Computed values

According to r2SCAN, MgVOsIr [F-43m] has a bulk modulus of 243 GPa.
According to PBEsol, the fcc platinum(311) surface (film 7.1 angstroms in thickness) has a density of states within about 0.2 eV of the Fermi level of 1.722 states/eV per atom.
According to r²SCAN+rVV10 shifted to the HSE06 gap, K3CeBi2S6 [C2/m] has a refractive index at long wavelengths of 2.27, an electronic permittivity of 5.16, a refractive index at 589 nm of 2.36, a birefringence at long wavelengths of 0.154, a birefringence at 589 nm of 0.179 and a Abbe number of 21.
According to HSE06, Cs2PdF3Cl [Amm2] has an energy of formation of -2.13 eV/atom.
According to LC-ωPBE, Ga3Al4P7 [I-4m2] has a theoretical smallest direct gap of 6.667 eV.
According to r2SCAN, Na2PtRh2Se6 [C2/m] has a field gradient Vzz (Na) of -0.23 ×10²¹ V/m², a field gradient's asymmetry (Na) of 0.26, a quadrupole coupling size (Na) of 0.583 MHz, a highest NQR line (Na) of 0.295 MHz, a field gradient Vzz (Rh) of 3.27 ×10²¹ V/m² and a field gradient's asymmetry (Rh) of 0.32.
At the MACE-MPA-0 (machine-learned potential) level, MoN [P63/mmc] (-0.5% uniaxial strain along [0001]) shows a lowest optical phonon at the zone centre (negative if imaginary) of 106.7 cm⁻¹.
At the WC level, a neutral Al monovacancy (site 2 of 3) in GaAl5P6 [R3] (supercell size: 48 atoms, reference: pure elements) (remark: doubtful: it includes the strain energy of another functional's geometry) shows a defect formation energy of 5.19 eV.
At the HSEsol level, CaZrPd2 [P4/mmm] shows a theoretical band gap of 0.00 eV.
At the r2SCAN level, Nb3As2 [P4/m] shows a resistivity times mean free path along worst axis of 25.6 ×10⁻¹⁶ Ω m².
At the r²SCAN with HSE06 band edges level, a Dy contact to InAs (001) (remark: this method failed a lab check: a barrier's change between two contacts on one III–V crystal; this method failed a lab check: a barrier's change between two nitrides or other such compounds on Si or Ge; 4f levels left out) shows an electron barrier of -0.616 eV and a hole barrier of 0.865 eV.
At the r²SCAN+rVV10 with HSE06 band edges level, Pt(111) on Ga2O3(0001) (corundum structure) shows an electron barrier of 2.70 eV. Experimentally, Pt on Ga2O3 (β) has a Schottky barrier for electrons of 1.59 eV (single crystal, (010) face, 300 K, C-V).